When orthorhombic V2PaGaO8 [Cmmm] is calculated with r²SCAN, the me* is 15.00 mₑ. When orthorhombic Ti2LaNaO6 [Pmn21] is calculated with r²SCAN, the me* is 0.91 mₑ. When rhombohedral HfSnO3 [R-3c] is calculated with PBEsol, the me* is 0.39 mₑ. We ran r²SCAN on monoclinic TiCdSiO5 [C2/c] and found that its me* is 0.99 mₑ. When AlGa3P2Sb2 [C2] is calculated with AK13, the me* is 0.21 mₑ. We ran r²SCAN on CdTeO4 [P2/c] and found that its me* is 0.27 mₑ. When Ba2PdPoO6 [Fm-3m] is calculated with r²SCAN, the me* is 0.27 mₑ. We ran SCAN on NaLiTa2O6 [R3] (1 + 1 superlattice) and found that its me* is 1.09 mₑ. When triclinic C15H14CoN2O4 [P-1] is calculated with r²SCAN+rVV10, the me* is 3.20 mₑ. When Ag2FeSnS4 [I-42m] is calculated with r²SCAN, the me* is 1.00 mₑ. We ran r²SCAN on tetragonal BiCdBaF [P4/nmm] and found that its me* is 0.18 mₑ. We ran r²SCAN+rVV10 on rhombohedral Ga2MgTe4 [R-3m] and found that its me* is 0.12 mₑ.